Simulation summary

r2SCAN+rVV10 gives F-43m ZnTe(110) on P63/mmc Na3As(0001) a work of separation of 0.414 J/m², a shortest distance across of 2.34 Å and an interface dipole of 1.49 eV.
r2SCAN predicts that Mg2Ga6Ge (Immm) has a nearest neighbours (Ga–Ga) of 2.72 Å, a nearest neighbours (Ga–Ge) of 2.79 Å and a nearest neighbours (Mg–Ge) of 2.93 Å.